Computed values

[DFT-r2SCAN] Zr3Gd4O12 (No. 1): effective mass of holes at 15° to the a-axis = 6.4 m_0, hole effective mass mh* at 7° from the b* axis = 8.2 m_0, valence-band hole effective mass at an angle of 5° to c = 17 m_0
[r2SCAN+U] AmCrCaO4 (No. 2): hole effective mass at 3° from [1−10] = 20 m_0, hole effective mass at 7° from [110] = 35 m_0
[DFT-r2SCAN] AlPO4 (C2): hole effective mass at 5° from the normal to the bc plane = 13 m_0, effective hole mass parallel to b = 22 m_0, valence-band hole effective mass at an angle of 5° to c = 31 m_0
[r2SCAN+rVV10] CuC3N3H4Cl (No. 2): hole effective mass at 16° from [10−1] = 9.4 m_0, hole effective mass mh* at 11° from [010] = 11 m_0
[DFT-r2SCAN] NbMgLaCaO6 (No. 8): hole effective mass at 13° from the normal to the bc plane = 5.1 m_0, hole mass mh (⊥ to that direction) = 2.8 m_0
[r2SCAN+U] cesium hexabromouranate(V) (CsUBr6) (No. 166): hole effective mass in the ab plane = 2.8 m_0, c-axis hole effective mass = 2.3 m_0
[r2SCAN+rVV10] Ba2Li2SbAs (No. 187): hole effective mass in the ab plane = 0.39 m_0, c-axis hole effective mass = 0.70 m_0
[r2SCAN+rVV10] Sn2Cs2Se2S (No. 12): effective mass of holes at 2° to the a-axis = 0.30 m_0, effective hole mass parallel to b = 0.39 m_0, hole effective mass at 2° from the normal to the ab plane = 1.1 m_0
[DFT-r2SCAN] PdTlIO6 (No. 149): hole effective mass in the ab plane = 1.4 m_0, c-axis hole effective mass = 0.40 m_0
[DFT-r2SCAN] BaRu(BO3)2 (R-3): hole effective mass in the ab plane = 1.9 m_0
[DFT-r2SCAN] PbPuTiO6 (P-31c): hole effective mass in the ab plane = 1.4 m_0, c-axis hole effective mass = 3.9 m_0
[r2SCAN+rVV10] SnAlAgSe4 (No. 82): hole effective mass in the ab plane = 0.92 m_0, c-axis hole effective mass = 1.1 m_0
[r2SCAN+rVV10] KCsO (No. 160): hole effective mass in the ab plane = 3.8 m_0, c-axis hole effective mass = 17 m_0
[r2SCAN+rVV10] Ba5SrTe6 (C2/m): effective hole mass parallel to b = 0.65 m_0, hole effective mass at 12° from [101] = 0.66 m_0, hole effective mass at 12° from [10−1] = 0.67 m_0
[r2SCAN+rVV10] C12H20Cl8N2Ni3O2 (No. 2): hole effective mass at 6° from [1−10] = 17 m_0
[DFT-r2SCAN] Pt3Hg2O8 (No. 166): hole effective mass in the ab plane = 3.8 m_0, c-axis hole effective mass = 2.2 m_0
[DFT-r2SCAN] ZnNa2B6O11 (No. 15): valence-band hole effective mass at an angle of 3° to c = 3.9 m_0, hole effective mass at 3° from the normal to the bc plane = 34 m_0, effective hole mass parallel to b = 47 m_0
[DFT-r2SCAN] Ba3MgPa2O9 (P-3m1): hole effective mass in the ab plane = 4.0 m_0, c-axis hole effective mass = 1.1 m_0
[r2SCAN+U] WNbCaO6 (No. 7): effective hole mass parallel to b = 1.2 m_0, hole effective mass along the a axis = 1.6 m_0
[DFT-r2SCAN] wurtsalt ZrZnN2: hole effective mass in the ab plane = 0.46 m_0, c-axis hole effective mass = 1.6 m_0
[r2SCAN+U] Ca2CoPdO5 (Cmc21): c-axis hole effective mass = 3.8 m_0, hole effective mass along the a axis = 10 m_0, effective hole mass parallel to b = 12 m_0
[DFT-r2SCAN] Mo2RhAgO8 (No. 164): hole effective mass in the ab plane = 2.1 m_0, c-axis hole effective mass = 7.6 m_0
[DFT-r2SCAN] ZrNa3F7 (No. 8): hole effective mass at 18° from the normal to the ab plane = 5.5 m_0, effective hole mass parallel to b = 6.1 m_0, effective mass of holes at 18° to the a-axis = 12 m_0
[r2SCAN+rVV10] K2TaBr6 (P21/c): hole effective mass at 5° from the normal to the bc plane = 2.8 m_0, effective hole mass parallel to b = 3.0 m_0, valence-band hole effective mass at an angle of 5° to c = 4.8 m_0